Simulation summary

Ti4Ta4Mo3 [C2/m] was studied in r2SCAN, where its mean Bader basin volume (Ti) equals 11.7 Å³, its mean Bader basin volume (Ta) equals 19.7 Å³ and its mean Bader basin volume (Mo) equals 20.1 Å³.
Within r²SCAN+rVV10, Cs2PS5 [P-1] is found to have a mean Bader basin volume (Cs) of 38.2 Å³, a mean Bader basin volume (P) of 10.4 Å³ and a mean Bader basin volume (S) of 31.5 Å³.
La4Co3CrO12 [P-1] was studied in r²SCAN+U, where its mean Bader basin volume (La) equals 16.8 Å³, its mean Bader basin volume (Co) equals 7.1 Å³, its mean Bader basin volume (Cr) equals 7.2 Å³ and its mean Bader basin volume (O) equals 10.9 Å³.
Within r²SCAN+rVV10, NiMnSe4 [P2/m] is found to have a mean Bader basin volume (Ni) of 10.4 Å³, a mean Bader basin volume (Mn) of 10.2 Å³ and a mean Bader basin volume (Se) of 24.1 Å³.
Within r2SCAN, La2Ga3Al5 [Ibam] is found to have a mean Bader basin volume (La) of 23.6 Å³, a mean Bader basin volume (Ga) of 27.3 Å³ and a mean Bader basin volume (Al) of 15.5 Å³.
Within r²SCAN+rVV10, B2 SrTe is found to have a mean Bader basin volume (Sr) of 20.7 Å³ and a mean Bader basin volume (Te) of 45.8 Å³.
Within r2SCAN, Sr2Ca3Ag4 [P21/c] is found to have a mean Bader basin volume (Sr) of 23.5 Å³, a mean Bader basin volume (Ca) of 16.8 Å³ and a mean Bader basin volume (Ag) of 43.1 Å³.
Ca8Pd2Au3 [Cmmm] was studied in r2SCAN, where its mean Bader basin volume (Ca) equals 16.7 Å³, its mean Bader basin volume (Pd) equals 49.6 Å³ and its mean Bader basin volume (Au) equals 42.6 Å³.
Within r2SCAN, Sr2Pt6GaGe [C2/m] is found to have a mean Bader basin volume (Sr) of 18.7 Å³, a mean Bader basin volume (Pt) of 24.0 Å³, a mean Bader basin volume (Ga) of 13.7 Å³ and a mean Bader basin volume (Ge) of 14.6 Å³.
Ag2Zn5 [R-3m] was studied in r2SCAN, where its mean Bader basin volume (Ag) equals 17.2 Å³ and its mean Bader basin volume (Zn) equals 14.2 Å³.
Within r2SCAN, Sc4NiCu2Al [R-3m] is found to have a mean Bader basin volume (Sc) of 11.7 Å³, a mean Bader basin volume (Ni) of 23.9 Å³, a mean Bader basin volume (Cu) of 21.9 Å³ and a mean Bader basin volume (Al) of 23.5 Å³.
Within r2SCAN, Ti4Rh3Zn [P4/mmm] is found to have a mean Bader basin volume (Ti) of 10.3 Å³, a mean Bader basin volume (Rh) of 19.9 Å³ and a mean Bader basin volume (Zn) of 18.9 Å³.
Within r²SCAN+rVV10, MnGa2Se4 [P-42m] is found to have a mean Bader basin volume (Mn) of 15.2 Å³, a mean Bader basin volume (Ga) of 14.6 Å³ and a mean Bader basin volume (Se) of 31.9 Å³.
Within r²SCAN+rVV10, KTcCl3 [C2/c] is found to have a mean Bader basin volume (K) of 21.1 Å³, a mean Bader basin volume (Tc) of 15.0 Å³ and a mean Bader basin volume (Cl) of 28.9 Å³.
CsSnSbSe3 [P21/m] was studied in r²SCAN+rVV10, where its mean Bader basin volume (Cs) equals 38.6 Å³, its mean Bader basin volume (Sn) equals 25.0 Å³, its mean Bader basin volume (Sb) equals 22.0 Å³ and its mean Bader basin volume (Se) equals 36.8 Å³.
La2Au4ZnSi3 [P-4m2] was studied in r2SCAN, where its mean Bader basin volume (La) equals 21.4 Å³, its mean Bader basin volume (Au) equals 23.6 Å³, its mean Bader basin volume (Zn) equals 13.8 Å³ and its mean Bader basin volume (Si) equals 15.6 Å³.
Within r2SCAN, Sr2InTaO6 [C2/m] is found to have a mean Bader basin volume (Sr) of 16.3 Å³, a mean Bader basin volume (In) of 11.0 Å³, a mean Bader basin volume (Ta) of 8.8 Å³ and a mean Bader basin volume (O) of 13.7 Å³.
Sc2V3Ge4 [P21/c] was studied in r2SCAN, where its mean Bader basin volume (Sc) equals 11.1 Å³, its mean Bader basin volume (V) equals 11.8 Å³ and its mean Bader basin volume (Ge) equals 21.6 Å³.
Within r²SCAN+rVV10, TlInPaBr6 [P-31c] is found to have a mean Bader basin volume (Tl) of 33.7 Å³, a mean Bader basin volume (In) of 32.0 Å³, a mean Bader basin volume (Pa) of 20.9 Å³ and a mean Bader basin volume (Br) of 41.7 Å³.
Ba2AuIn [P4/mmm] was studied in r2SCAN, where its mean Bader basin volume (Ba) equals 29.7 Å³, its mean Bader basin volume (Au) equals 39.8 Å³ and its mean Bader basin volume (In) equals 42.2 Å³.
Within r2SCAN, olivine NaYbGeO4 is found to have a mean Bader basin volume (Na) of 8.2 Å³, a mean Bader basin volume (Yb) of 12.8 Å³, a mean Bader basin volume (Ge) of 8.0 Å³ and a mean Bader basin volume (O) of 16.2 Å³.
Eu2(HPO3)3 [P-1] was studied in r2SCAN, where its mean Bader basin volume (Eu) equals 15.1 Å³, its mean Bader basin volume (H) equals 9.7 Å³, its mean Bader basin volume (P) equals 3.7 Å³ and its mean Bader basin volume (O) equals 16.9 Å³.
YbFe2Ge2 [I4/mmm] was studied in r2SCAN, where its mean Bader basin volume (Yb) equals 15.4 Å³, its mean Bader basin volume (Fe) equals 13.6 Å³ and its mean Bader basin volume (Ge) equals 20.1 Å³.
Within r²SCAN+rVV10, C10H10N12NiO2 [P21/c] is found to have a mean Bader basin volume (Ni) of 9.0 Å³, a mean Bader basin volume (C) of 8.8 Å³, a mean Bader basin volume (O) of 17.3 Å³, a mean Bader basin volume (N) of 13.4 Å³ and a mean Bader basin volume (H) of 4.2 Å³.